Pt6RhNi2La3 (No. 166) was studied in DFT (r2SCAN), where its mean Bader basin volume V_Bader of La equals 19.7 Å³, its mean Bader basin volume V_Bader of Ni equals 12.0 Å³, its mean Bader basin volume V_Bader of Rh equals 18.0 Å³ and its mean Bader basin volume V_Bader of Pt equals 19.7 Å³.
SnZn2Rh4Mn (No. 123) was studied in DFT (r2SCAN), where its mean Bader basin volume V_Bader of Mn equals 10.4 Å³, its mean Bader basin volume V_Bader of Rh equals 16.9 Å³, its mean Bader basin volume V_Bader of Zn equals 10.9 Å³ and its mean Bader basin volume V_Bader of Sn equals 14.3 Å³.
Within r2SCAN+rVV10, NH4SnBr3 (ammonium tin tribromide) (No. 4) is found to have a mean Bader basin volume V_Bader of N of 15.3 Å³, a mean Bader basin volume V_Bader of H of 3.1 Å³, a mean Bader basin volume V_Bader of Sn of 23.8 Å³ and a mean Bader basin volume V_Bader of Br of 39.6 Å³.
Ag4SbSe (No. 123) was studied in DFT (r2SCAN), where its mean Bader basin volume V_Bader of Ag equals 20.9 Å³, its mean Bader basin volume V_Bader of Sb equals 25.9 Å³ and its mean Bader basin volume V_Bader of Se equals 24.5 Å³.